First-principles data

Within r²SCAN, SrBPO5 (space group P3121) is found to have a magnetization M of 0.00 μ_B/atom.

Within r²SCAN, CaIn₂P₂ (space group P-3m1) is found to have a density ρ of 4.37 g cm⁻³, an E_compound − E_competing phases of 68 meV/atom and an atomization energy per atom of 3.44 eV/atom.

BiF₈LiPb (space group I-4) was studied in r²SCAN, where its calculated E_g equals 2.89 eV.

Within r²SCAN, AlH₆LiNa₂ (space group Fm-3m) is found to have a shear modulus of 31.2 GPa and an elastic modulus of 73 GPa.